DFT results

Pt4GeSi3 (#6)
functional: MACE-MPA-0 (machine-learned potential)
conventional cell volume: 124.6 Å³
number of formula units Z: 1

defect chalcopyrite cadmium gallium telluride (#82)
functional: MACE-MPA-0 (machine-learned potential)
unit cell volume: 473.6 Å³
number of formula units Z: 2

SrZnSb (#194)
functional: r²SCAN+rVV10
unit cell volume (6 atoms): 163.8 Å³

Hf2ZrCr2N5 (#139)
functional: DFT-PBE
volume of the unit cell: 218.0 Å³
number of formula units Z: 2

C4H20Cl6Ir2O6 (#2)
functional: r²SCAN+D3(BJ)
cell volume: 415.7 Å³
number of formula units Z: 1

CaRhF6 (R-3)
functional: DFT (r2SCAN)
cell volume V (hexagonal axes, Z = 3): 349.4 Å³

Ca3Y2NpN6 (C2/m)
functional: DFT (r2SCAN)
unit cell volume (Z = 2): 351.6 Å³
volume per atom: 14.65 Å³

W3Ti (#223)
functional: DFT (LDA)
volume of the unit cell (Z = 2): 123.8 Å³

Cs3BiV2O8 (#164)
functional: BEEF-vdW
cell volume (14 atoms): 292.3 Å³

HoTe (holmium monotelluride) (#194)
functional: DFT (r2SCAN)
cell volume V (Z = 2): 115.5 Å³

Ba2BiSb3 (#12)
functional: DFT (r2SCAN)
unit cell volume: 409.2 Å³
number of atoms in the cell: 12

CF2 (polytetrafluoroethylene) (#62)
functional: r²SCAN+rVV10
unit cell volume (Z = 4): 122.3 Å³

Hf7TiO16 (#2)
functional: hybrid DFT (HSE06)
cell volume: 544.3 Å³
number of formula units Z: 2
volume per atom: 11.34 Å³

MoNbS4 (#187)
functional: PBE+D3(BJ)
volume of the unit cell: 107.9 Å³
number of atoms in the cell: 6
volume per atom: 17.98 Å³

B20 manganese monosilicide
functional: HSEsol
cell volume: 100.5 Å³
number of formula units Z: 4
volume per atom: 12.56 Å³

ordered Sn0.5Si0.375Ge0.125 (#156)
functional: GFN1-xTB (tight binding)
unit cell volume: 220.4 Å³
number of atoms in the cell: 8

Hg3SSe2 (Cmc21)
functional: PET-OMat-S+D3(BJ) (machine-learned potential)
unit cell volume: 679.7 Å³
number of atoms in the cell: 24

NiPdCuAu (I-4m2)
functional: DFT (r2SCAN)
unit cell volume: 109.7 Å³
number of atoms in the cell: 8

LaCr7O12 (Im-3)
functional: DFT-PBEsol
cell volume V: 397.3 Å³
number of formula units Z: 2

2H-copper gallium oxide
functional: DFT (r2SCAN)
volume of the conventional unit cell (Z = 2): 87.75 Å³

La6Y5Mg (Immm)
functional: DFT (r2SCAN)
cell volume V (24 atoms): 841.2 Å³

AgRh2Si (#123)
functional: optPBE-vdW
volume of the unit cell (Z = 1): 58.31 Å³

MgZnSe2 (Pna21)
functional: hybrid DFT (HSE06)
unit cell volume: 396.4 Å³
number of formula units Z: 4
volume per atom: 24.78 Å³

Mg2AgGaS4 (#121)
functional: PET-MAD-S 1.6 (machine-learned potential)
unit cell volume (Z = 2): 354.2 Å³

HfMoN2 (#187)
functional: SevenNet-l3i5 (machine-learned potential)
unit cell volume: 44.16 Å³
number of formula units Z: 1

Zr2Hf2C3N (#166)
functional: rev-vdW-DF2
volume of the unit cell (hexagonal axes, Z = 3): 299.6 Å³

ScTiFe3Ge (#186)
functional: DFT (r2SCAN)
cell volume V (12 atoms): 170.0 Å³

Mn2Pt3Ni3 (Pmmm)
functional: DFT-PBEsol
cell volume V: 101.7 Å³
number of formula units Z: 1

C10H8N2O2 (#14)
functional: rVV10
unit-cell volume: 425.1 Å³
number of atoms in the cell: 44

LiMnO2 (P2/c)
functional: MACE-MPA-0 (machine-learned potential)
cell volume (8 atoms): 78.24 Å³
volume per atom: 9.780 Å³

Li4Al3Ge3Nb5O25 (P1)
functional: DFT (r2SCAN)
unit cell volume: 453.2 Å³
number of atoms in the cell: 40
volume per atom: 11.33 Å³

Y5Te6 (#12)
functional: r²SCAN+rVV10
conventional cell volume (22 atoms): 680.9 Å³